First-principles data

We ran r²SCAN+rVV10 on MgCaSrSbAs (Cmc2_1, #36) (temperature: 600 K) and found that its median mean free path of heat-carrying phonons is 14 nm, its median speed of heat-carrying phonons is 2.3 km/s and its median phonon lifetime (heat-carrying modes) is 5.3 ps. When NaLiZnTe2 (I-4m2) is calculated with DFT (r2SCAN), the minimum optical phonon frequency ω_min at the Γ point (imaginary modes negative) is 10.62 cm-1.